First-principles data

formula  symmetry  theory  450 nm reflectance [%]  550 nm reflectance [%]  633 nm reflectance [%]  650 nm reflectance [%]
Mg3RhGa2  Immm  r²SCAN  49  52  59  62